Sn$_2$Pd$_4$YCa (space group P$\bar{6}$m2, hexagonal) | r2SCAN | nearest-neighbour Pd–Sn distance 2.72 Å | nearest-neighbour Y–Pd distance 2.92 Å | nearest-neighbour Ca–Pd distance 3.04 Å
GeAsP (space group P1) | r2SCAN+rVV10 | NN P–P separation 2.23 Å | nearest-neighbour As–P distance 2.33 Å | nearest-neighbour Ge–P distance 2.35 Å
Cu$_2$Ag$_2$Cl$_7$ (space group P$\bar{1}$, triclinic) | r2SCAN+U+rVV10 | nearest-neighbour Cu–Cl distance 2.28 Å | nearest-neighbour Ag–Cl distance 2.47 Å
FeNbTe5 (space group P21/m) | r2SCAN+rVV10 | nearest-neighbour Fe–Te distance 2.63 Å | NN Te–Te separation 2.81 Å | nearest-neighbour Nb–Te distance 2.85 Å
V5MnRu4 (space group P4/mmm) | r2SCAN | nearest-neighbour V–Mn distance 2.56 Å | nearest-neighbour V–Ru distance 2.58 Å
CuYCaAs$_2$ (space group P6$_3$mc, hexagonal) | r2SCAN | nearest-neighbour Cu–As distance 2.40 Å | nearest-neighbour Y–As distance 2.85 Å | nearest-neighbour Ca–As distance 2.95 Å
ZnAu$_6$Hf (space group C2/m, monoclinic) | r2SCAN | nearest-neighbour Au–Zn distance 2.75 Å | NN Au–Au separation 2.84 Å | nearest-neighbour Hf–Au distance 2.85 Å
SnZrS$_4$ (space group Pmn2$_1$, orthorhombic) | r2SCAN+rVV10 | nearest-neighbour Sn–S distance 2.56 Å | nearest-neighbour Zr–S distance 2.56 Å